Computed values

crystal & space group & functional & remark & net magnetic moment per formula unit [μB] \\
\hline
Nb2WVO8 & Cmmm & DFT-HSE06 & not the ground state & 1.01 \\
tetragonal Ru$_4$CoAu$_4$ & I4/mmm, #139 & DFT-PBEsol & another spin order may be lower & 3.27 \\
monoclinic Mg$_2$Mn$_2$S$_3$Te & Pm, #6 & DFT-HSE06 & - & 0.00 \\
trigonal Eu$_2$H$_3$Cl & P$\bar{3}$m1, #164 & DFT-r2SCAN & the magnetic order is undecided & 14.00 \\
trigonal HfPo$_2$ & P$\bar{3}$m1, #164 & r²SCAN+rVV10 & - & 0.00 \\
tetragonal YbFeRuP$_2$ & I$\bar{4}$m2, #119 & DFT-r2SCAN & - & 0.00 \\
Sr2AlGe3 & Pnma & DFT-r2SCAN & - & 0.00 \\
oP10-CrB$_4$ & - & DFT-r2SCAN & - & 0.00 \\
monoclinic SiAs & - & HSE06+D3 & - & 0.00 \\
monoclinic Li$_2$Sc$_3$Ti$_4$N$_9$ & C2/m, #12 & DFT-HSE06 & - & 0.00 \\
tetragonal KNi$_4$O$_8$ & I4/m, #87 & r²SCAN+U & - & 1.00 \\
tetragonal SiCO$_4$ & I$\bar{4}$, #82 & PBE0 & - & 0.00 \\
cubic MnFe$_{64}$Si$_{63}$ & Pm$\bar{3}$m, #221 & DFT-r2SCAN & - & 3.30 \\
monoclinic K$_2$EuGeSe$_5$ & P2$_1$/c, #14 & vdW-DF2 & it relaxed far from the starting structure; in its own antiferromagnetic order & 0.00 \\
orthorhombic K$_2$NaAlAs$_2$ & Ibam, #72 & r²SCAN+rVV10 & - & 0.00 \\
tetragonal CrV$_2$O$_4$ & I4$_1$/amd, #141 & DFT-r2SCAN & - & 8.00 \\
zircon-type TmVO$_4$ & - & DFT-r2SCAN & 4f moments left out & 0.00 \\
hexagonal K$_2$Te & P6$_3$/mmc, #194 & DFT-r2SCAN & - & 0.00 \\
cubic LiAlCr$_4$O$_8$ & F$\bar{4}$3m, #216 & r²SCAN+U & - & 0.00 \\
monoclinic Co$_3$O$_4$ & P2/m, #10 & r²SCAN+rVV10 & - & 0.00 \\
tetragonal Fr$_3$FeCl$_5$ & I4/mcm, #140 & r²SCAN+U+rVV10 & - & 4.00 \\
monoclinic V$_5$O$_{12}$ & C2, #5 & r²SCAN+U & the magnetic order is undecided & 1.00 \\
monoclinic K$_3$BiO$_4$ & P2/c, #13 & DFT-r2SCAN & - & 0.00 \\
Li2V3GaO8 & P2/c & PBE+U & another spin order may be lower & 4.00 \\